tetragonal UOSe (space group P4/nmm) / r2SCAN / density ρ 10.22 g cm⁻³ / cohesion energy 6.30 eV per atom / DOS(E_F) 0.146 per eV per atom; vs lab value: density 10.4 g/cm³ (tetragonal)
In2Ga4AsSb5 (space group Pm) / PET-MAD-S 1.6 (machine-learned potential) / bulk modulus 47 GPa
3R-NbS₂ (space group R3m), nanosheet, 1 layer / optB88-vdW / cleavage energy E_cl 0.46 J m⁻²
orthorhombic Ba₃SrSn₃Si (space group Amm2) / r2SCAN / energy relative to competing phases 40 meV per atom / DOS(E_F) 0.29 per eV per atom
tetragonal Li₂CaGeO₄ (space group I4̄2m) / PBEsol / bulk modulus 89 GPa
Au2O(SO4) (space group Cmme) / r²SCAN+rVV10 / density ρ 7.43 g cm⁻³ / energy relative to competing phases 226 meV per atom / cohesion energy 3.64 eV per atom
monoclinic GaAl₅As₆ (space group Cm), Ge-for-As substitution (site 2 of 6), 1 in 18 / MACE-MPA-0 (machine-learned potential) / ΔE_sub 1.40 eV
AgMo3 (space group P4/mmm) / PBE / lowest ω_opt(Γ) (< 0 if imaginary) 137.1 cm⁻¹
wurtzite AlN (space group P63mc) / HSE06@PBE / theoretical minimum direct band gap 5.548 eV; vs lab value: band gap 6.0 eV (wurtzite, 300 K)
YHg3 (space group P63/mmc) / r²SCAN+rVV10 / E_form -0.46 eV per atom
tetragonal Zr₂Ni (space group I4/mcm), at 6 GPa / PBEsol / relative volume change -4.185 %
tetragonal Mg₄Pd₂Cu₃In (space group P4/mmm) / a learned potential, quasi-harmonic to first order, on a structure that the potential relaxed and DFT didn't / orientationally averaged coefficient of linear thermal expansion α at 300 K from a machine-learned interatomic potential 19.5 10⁻⁶/K / average Grüneisen parameter at 300 K from a machine-learning potential 2.00 / α_V K_T (300 K, ML potential) 4.96 MPa/K / α_a(300 K) from a machine-learned interatomic potential 18.8 10⁻⁶/K / linear thermal expansion coefficient along the b axis at 300 K from a machine-learned potential 18.8 10⁻⁶/K / linear thermal expansion coefficient α_c at 300 K calculated with a machine learning interatomic potential 21.1 10⁻⁶/K
CsMnTcF6 (space group Imma) / r2SCAN / largest atomic magnetic moment 4.15 μB / spontaneous magnetization 0.00 T / FM stabilisation energy against the most favourable competing order -25 meV per magnetic atom
NiAs-type VS / PBE / density ρ 5.18 g cm⁻³ / cohesion energy 5.12 eV per atom / DOS(E_F) 0.74 per eV per atom; vs lab value: density 4.89 g/cm³ (hexagonal, theoretical density)
CsCl-type PdIn, +3% biaxial strain in the (001) plane / PET-MAD-S 1.6 (machine-learned potential) (remark: without LO-TO splitting) / highest phonon wavenumber at q = 0 (without LO–TO splitting) 131 cm⁻¹
cubic Zr₈Fe₄B (space group Fd3̄m), double counting: fixed, kelvin: 600 / PBEsol+DMFT at 600 K with a fixed double counting / smaller of the magnetic-ion shares of the valence and conduction band edge states in DMFT, taken as 0 when no gap exists or a wide band sets it 0.0 %